We ran DFT (r2SCAN) on intermetallic Y4Pd5Pt (space group C2/m, no. 12) and found that its n(Y 4d) per atom summed over filled states is 1.9, its mean energy of the filled yttrium 4d states measured from the Fermi level is -2.62 eV, its n(Pd 4d) per atom summed over filled states is 9.3, its mean energy of the filled palladium 4d states measured from the Fermi level is -3.33 eV, its n(Pt 5d) per atom summed over filled states is 9.1 and its mean energy of the filled platinum 5d states measured from the Fermi level is -3.13 eV. When KSrUBr6 (space group P-31c) is calculated with r2SCAN+U, the n(K 3p) per atom summed over filled states is 6.0, the band center ε_3p − E_VBM of occupied K states is -14.11 eV, the n(U 6d) per atom summed over filled states is 1.7, the n(U 5f) per atom summed over filled states is 3.2, the band center ε_5f − E_VBM of occupied U states is -0.06 eV and the n(Br 4p) per atom summed over filled states is 5.5. When Pd4Cu3As (space group I4/mmm) is calculated with DFT (r2SCAN), the n(Pd 4d) per atom summed over filled states is 9.4, the mean energy of the filled palladium 4d states measured from the Fermi level is -3.25 eV, the n(Cu 3d) per atom summed over filled states is 9.8, the mean energy of the filled copper 3d states measured from the Fermi level is -2.40 eV, the n(As 4s) per atom summed over filled states is 1.7 and the mean energy of the filled arsenic 4s states measured from the Fermi level is -12.01 eV. When intermetallic La3In2Ga2 (space group C2/m, no. 12) is calculated with DFT (r2SCAN), the n(La 5d) per atom summed over filled states is 2.0, the mean energy of the filled lanthanum 5d states measured from the Fermi level is -1.55 eV, the n(La 4f) per atom summed over filled states is 0.1, the mean energy of the filled lanthanum 4f states measured from the Fermi level is -1.18 eV, the n(In 5s) per atom summed over filled states is 1.1 and the mean energy of the filled indium 5s states measured from the Fermi level is -5.34 eV. We ran r2SCAN+rVV10 on Bi2SnS4 (bismuth tin sulfide) (space group Pnma, no. 62) and found that its n(Bi 6s) per atom summed over filled states is 2.0, its band center ε_6s − E_VBM of occupied Bi states is -10.37 eV, its n(Bi 6p) per atom summed over filled states is 2.2, its n(Sn 5s) per atom summed over filled states is 1.9, its band center ε_5s − E_VBM of occupied Sn states is -5.28 eV and its n(Sn 5p) per atom summed over filled states is 1.7. We ran DFT (r2SCAN) on Nb3CoAl3Ge2 (niobium cobalt aluminum germanide) (space group P-62m, no. 189) and found that its n(Nb 4d) per atom summed over filled states is 4.5, its mean energy of the filled niobium 4d states measured from the Fermi level is -2.37 eV, its n(Co 3d) per atom summed over filled states is 8.1, its mean energy of the filled cobalt 3d states measured from the Fermi level is -1.85 eV, its n(Al 3p) per atom summed over filled states is 2.1 and its mean energy of the filled aluminum 3p states measured from the Fermi level is -4.13 eV. We ran DFT (r2SCAN) on NaHg2F5 (space group Cmcm) and found that its n(Hg 5d) per atom summed over filled states is 9.9, its band center ε_5d − E_VBM of occupied Hg states is -3.88 eV, its n(F 2p) per atom summed over filled states is 5.7 and its band center ε_2p − E_VBM of occupied F states is -2.42 eV. We ran r2SCAN+rVV10 on Rb4YI7 (rubidium yttrium iodide) (space group C2/m, no. 12) and found that its n(Rb 4p) per atom summed over filled states is 6.0, its band center ε_4p − E_VBM of occupied Rb states is -9.81 eV, its n(Y 4d) per atom summed over filled states is 1.8, its n(I 5p) per atom summed over filled states is 5.6 and its band center ε_5p − E_VBM of occupied I states is -0.94 eV.